Computed values

Crystal & Space group & Case & Theory & (+/2+) defect level below the bottom of the conduction band [eV] & (0/+) defect level above the top of the valence band [eV] & Donor ionization energy (0/+) [eV] \\
\hline
calcium lanthanum niobium oxide Ca2LaNbO6 & Pc, #7 & lanthanum vacancy & r2SCAN with HSE06 band edges & 4.01 & 1.49 & 3.62 \\